Calculated properties

- TaC2H6SeCl5 in Cmc21: r2SCAN+rVV10 calculated density 3.05 g/cm³
- nickel monophosphide in Cmc21: DFT-r2SCAN C11 251 GPa, C12 144 GPa, C13 115 GPa, C22 285 GPa, C23 114 GPa, C33 277 GPa